Simulation summary

crystal	space group	functional	width of hyperbolic range [eV]	mean interband ε2 from 800 to 2500 nm
ZrRh2Si2	I4/mmm	r²SCAN	0.00	24
LaCuAu4Ga2	R-3m	r²SCAN	0.00	41
SrAgAu2Ge	Imm2	r²SCAN	0.00	21
Nb2VRu	P4/mmm	r²SCAN	0.00	55
CaRhPtGa2	I-4m2	r²SCAN	0.00	27
ordered CaNi2Ge1.5Si0.5	P-4m2	r²SCAN	0.00	38
DySnGe	Cmcm	r²SCAN	0.00	30
SrLaAgAu	Amm2	r²SCAN	0.00	37
Sc4Ag3Al	R-3m	r²SCAN	0.00	16
In6Sn	R-3	r²SCAN	0.00	52
HgSnBi2	R-3m	r²SCAN+rVV10	0.00	56
TiGaAl4	Cmc21	r²SCAN	0.00	67
Co5Ni3	Cmmm	r²SCAN	0.00	37
SrIrCu3	Cmcm	r²SCAN	0.00	34
In3Ga8	Immm	r²SCAN	0.00	71
Ca3Pd7Cu2	R-3m	r²SCAN	0.00	36